First-principles data

- galena (PbS): r²SCAN+rVV10 conventional cell volume (Z = 4) 209.1 Å³
- BaO7SnTi2 [Imma]: PBEsol conventional cell volume (Z = 4) 542.8 Å³